First-principles data

r2SCAN predicts that Au3Bi3Li [P6_3/m] has a unit cell volume of 342.4 Å³ and a number of atoms in the cell of 14.